Simulation summary

At the PBE0 level, Si on Ga's site next to interstitial F in InGaZnO4 [P2/m] (an ordered alloy) (remark: Si_Ga–F_i(0) can rearrange into a lower defect; Si_Ga–F_i can rearrange into a lower defect; F_i can rearrange into a lower defect) shows a binding energy of the complex ((Si_Ga–F_i)× from Si_Ga• + F_i′, positive if bound) of 0.36 eV.
At the PBE0 level, Hf on Al's site next to interstitial H in θ-Al2O3 [C2/m] shows a binding energy of the complex ((Hf_Al–H_i)•• from Hf_Al• + H_i•, positive if bound) of -0.55 eV, a binding energy of the complex ((Hf_Al–H_i)× from Hf_Al• + H_i′, positive if bound) of 1.28 eV, a binding energy of the complex ((Hf_Al–H_i)′ from Hf_Al× + H_i′, positive if bound) of 0.79 eV and a binding energy of the complex ((Hf_Al–H_i)′′ from Hf_Al′ + H_i′, positive if bound) of 0.10 eV.
According to r2SCAN, C at the O position adjacent to Mg at the Si position in quartz (SiO2) [P3221, #154] (remark: C_O–Mg_Si(+2) has rearranged away from the named sites; C_O–Mg_Si(+2) may not be converged; the host may rearrange around Mg_Si(0)) has a binding energy of the complex ((C_O–Mg_Si)•• from C_O•• + Mg_Si×, positive if bound) of 8.19 eV.
At the HSE06 level, Al at the Ga position adjacent to Si at the Ga position in monoclinic Ga2O3 shows a binding energy of the complex ((Al_Ga–Si_Ga)• from Al_Ga× + Si_Ga•, positive if bound) of 0.00 eV.